Computed values

compound & symmetry & theory & remark & result \\
\hline
melt-quenched amorphous Si-Al-La-O-N (cation ratio Si:Al:La = 59:28:13, N/(N+O) = 0.26) & - & DFT (r2SCAN) & a learned potential made the glass & static relative permittivity 9.293 \\
Mg8Ag2Sn & C2/m & DFT (r2SCAN) & - & minimum Mg–Ag interatomic distance 2.71 Å; minimum Mg–Sn interatomic distance 2.95 Å \\